DFT results

At the r2SCAN+U level, Cu2Fe3Sb(PO4)6 (space group No. 1) shows a valence band effective density of states N_v at 300 K of 3.3e+20 per cm³, a splitting between the top valence band and the next same-spin band of 0.44 eV and an energy distance to the opposite-spin VBM of 0.39 eV.
According to r2SCAN meta-GGA, RuTa3Se8 (space group No. 44) has a charge-current spin polarization P_j (majority spin positive) of 0.00 %, a minimum plasma energy ħω_p over all directions of 0.44 eV, a largest principal component of the r2SCAN plasma frequency tensor of 2.71 eV, a ρλ figure of merit of 31.6 10⁻¹⁶ Ω m², a ρ × λ (best axis) of 18.7 10⁻¹⁶ Ω m² and a resistivity scaling figure of merit ρ_0 × λ (worst axis) of 677.5 10⁻¹⁶ Ω m².
According to r2SCAN meta-GGA, TiNb3Al2C2 (space group P3m1) has an unscreened plasma frequency of 3.53 eV, an rms Fermi velocity ⟨v_F²⟩^(1/2) of 4.17 ×10⁵ m/s, a bulk resistivity × electron mean free path of 19.0 ×10⁻¹⁶ Ω m², a min. plasma freq. of 1.86 eV, a maximum plasma frequency of 4.11 eV and a ρ_0λ along the best axis of 14.6 ×10⁻¹⁶ Ω m².
At the PET-OMat-S (machine-learned potential) level, La2AsTe (space group No. 166) ((11-20) in-plane biaxial strain of +1%, no out-of-plane cell relaxation) shows an elastic strain energy of 2.691 meV/atom and a ⟨σ_∥⟩ (tension positive) of 1.323 GPa.